First-principles data

strontium tungstate (P4/nbm), O vacancy
functional: DD-RSH-CAM
charge-state transition level (+1/+2) referenced to the VBM: 3.98 eV
charge-state transition level (+1/+2) under the CBM: 3.14 eV
charge-state transition level (0/+1) referenced to the VBM: 4.65 eV
charge-state transition level (0/+1) under the CBM: 2.48 eV
charge-state transition level (-1/0) referenced to the VBM: 6.40 eV
charge-state transition level (-1/0) under the CBM: 0.73 eV

Ag2WO4 (Pnnm), Ag vacancy, site 4e at 0 0 0.28
functional: r²SCAN with HSE06 band edges
remark: further charges may be stable
charge-state transition level (-1/0) referenced to the VBM: 0.48 eV
charge-state transition level (-1/0) under the CBM: 2.42 eV

bismuth orthoborate (P21/c), Eu dopant on a Bi site
functional: HSE06 hybrid DFT
charge-state transition level (-1/0) referenced to the VBM: 2.73 eV
charge-state transition level (-1/0) under the CBM: 1.70 eV
charge-state transition level (-2/-1) referenced to the VBM: 4.06 eV
charge-state transition level (-2/-1) under the CBM: 0.37 eV

Y3CuGeS7 (P63), Mg on Cu's site
functional: r²SCAN with HSE06 band edges
charge-state transition level (-1/+1) referenced to the VBM: 2.48 eV
charge-state transition level (-1/+1) under the CBM: 0.38 eV

CaNb2O4 (Pbcm), Cl dopant on an O site, Wyckoff 4d, x = 0.49, y = 0.64, z = 0.25
functional: DD-RSH-CAM
remark: further charges may be stable
charge-state transition level (-1/+1) referenced to the VBM: 1.08 eV
charge-state transition level (-1/+1) under the CBM: 1.17 eV

β-beryllium oxide, Cl dopant on an O site
functional: HSE06 hybrid DFT
charge-state transition level (-1/+1) referenced to the VBM: 7.89 eV
charge-state transition level (-1/+1) under the CBM: 1.25 eV

Ca5MgTe6 (C2/m), Ca self-interstitial
functional: r²SCAN+rVV10 with HSE06 band edges
remark: further charges may be stable
charge-state transition level (+1/+2) referenced to the VBM: 2.26 eV
charge-state transition level (+1/+2) under the CBM: 0.11 eV
charge-state transition level (0/+1) referenced to the VBM: 2.35 eV
charge-state transition level (0/+1) under the CBM: 0.03 eV

rhombohedral silver bismuth selenide, H interstitial
functional: r²SCAN with HSE06 band edges
charge-state transition level (0/+1) referenced to the VBM: 0.72 eV
charge-state transition level (0/+1) under the CBM: 0.00 eV

K3Ge(OH)S3·H2O (P-1), F dopant on a S site, site multiplicity 2, Wyckoff letter i, coordinates 0.16, 0.89, 0.74
functional: HSE06 hybrid DFT
charge-state transition level (-1/+1) referenced to the VBM: 2.63 eV
charge-state transition level (-1/+1) under the CBM: 1.64 eV

Nb3SBr7 (P3m1), Nb vacancy
functional: r²SCAN+rVV10 with HSE06 band edges
remark: further charges may be stable
charge-state transition level (-2/-1) referenced to the VBM: 1.59 eV
charge-state transition level (-2/-1) under the CBM: 0.01 eV

anti-bixbyite magnesium nitride, Mg self-interstitial
functional: r²SCAN with HSE06 band edges
remark: further charges may be stable
charge-state transition level (+1/+2) referenced to the VBM: 2.62 eV
charge-state transition level (+1/+2) under the CBM: 0.13 eV
charge-state transition level (0/+1) referenced to the VBM: 2.72 eV
charge-state transition level (0/+1) under the CBM: 0.03 eV

Cu2SiS3 (Cmc21), N dopant on a S site, Wyckoff position 4a (0, 0.34, 0.84)
functional: r²SCAN with HSE06 band edges
charge-state transition level (-1/0) referenced to the VBM: 0.12 eV
charge-state transition level (-1/0) under the CBM: 2.27 eV

h-BN (P63/mmc), B on N's site next to Mg on B's site
functional: HSE06 hybrid DFT
remark: B_N–Mg_B(+3) may not be converged
charge-state transition level (+2/+3) referenced to the VBM: 1.37 eV
charge-state transition level (+2/+3) under the CBM: 4.18 eV

m-hafnium oxide, F–N defect pair (F_O–N_i)
functional: r2SCAN meta-GGA
remark: F_O–N_i can rearrange into a lower defect
charge-state transition level (+3/+4) referenced to the VBM: 0.08 eV
charge-state transition level (+2/+3) referenced to the VBM: 1.06 eV
charge-state transition level (0/+2) referenced to the VBM: 1.43 eV

Sr3GeO5 (P4/ncc), Al dopant on a Ge site
functional: r²SCAN with HSE06 band edges
remark: further charges may be stable
charge-state transition level (-1/0) referenced to the VBM: 1.08 eV
charge-state transition level (-1/0) under the CBM: 3.54 eV

neodymium gallium borate (R32), Co dopant on a Ga site
functional: r²SCAN with HSE06 band edges
remark: 4f levels left out
charge-state transition level (0/+1) referenced to the VBM: 1.20 eV
charge-state transition level (0/+1) under the CBM: 5.45 eV
charge-state transition level (-1/0) referenced to the VBM: 3.06 eV
charge-state transition level (-1/0) under the CBM: 3.58 eV
charge-state transition level (-2/-1) referenced to the VBM: 5.85 eV
charge-state transition level (-2/-1) under the CBM: 0.79 eV